DFT results

## Sn3Ge4C3 in Cm
GGA-PBE results
conventional cell volume: 380.3 Å³
number of formula units Z: 2
volume per atom: 19.01 Å³

## Ta2O5 in I4/mmm, No. 139
GGA-PBE results
conventional cell volume: 263.4 Å³
number of atoms in the cell: 14

## BiAuO5S in C2/m, No. 12
r2SCAN+rVV10 results
conventional cell volume (160 atoms): 2531 Å³

## GeSn5O6 in P4mm
rev-vdW-DF2 results
conventional cell volume (Z = 1): 207.7 Å³

## AlCo2Nb in P4/mmm, No. 123
r²SCAN results
conventional cell volume (4 atoms): 50.30 Å³
volume per atom: 12.58 Å³

## PtNiRh3Ir2 in P-1, No. 2
PET-OMat-S (machine-learned potential) results
conventional cell volume (14 atoms): 195.9 Å³
volume per atom: 13.99 Å³

## Th2SiGeO8 in I-4m2, No. 119
r²SCAN results
conventional cell volume: 334.6 Å³
number of formula units Z: 2

## NaSbO2 in C2/c, No. 15
r²SCAN results
conventional cell volume (Z = 4): 247.5 Å³

## ZrTe2 in P-3m1
PBE+D3(BJ) results
remark: doubtful
conventional cell volume: 85.08 Å³
number of formula units Z: 1

## Pd6NbCa in Fm-3m, No. 225
r²SCAN results
conventional cell volume: 507.8 Å³
number of atoms in the cell: 32

## VNa4O4Cl in P4/nmm, No. 129
GGA-PBE results
conventional cell volume (Z = 2): 334.4 Å³

## double perovskite CoFeLa2O6 in R-3, No. 148
SevenNet-l3i5 (machine-learned potential) results
conventional cell volume (hexagonal axes): 362.5 Å³
number of formula units Z: 3

## TiWTa4Al18 in Cmmm
PET-OMat-S (machine-learned potential) results
conventional cell volume (Z = 2): 759.4 Å³
volume per atom: 15.82 Å³

## HfTeO5 in P21/c
r²SCAN results
conventional cell volume: 337.4 Å³
number of formula units Z: 4
volume per atom: 12.05 Å³

## AlGaInP3 in P3m1, No. 156
r²SCAN results
conventional cell volume: 132.5 Å³
number of atoms in the cell: 6

## KNa2P in Pmmn
GGA-PBEsol results
conventional cell volume (Z = 2): 220.3 Å³
volume per atom: 27.54 Å³